At the r²SCAN+U level, Yb2CuGe4O12 (space group P-1) shows a highest spin moment in any atom-centred sphere of 0.95 Bohr magnetons.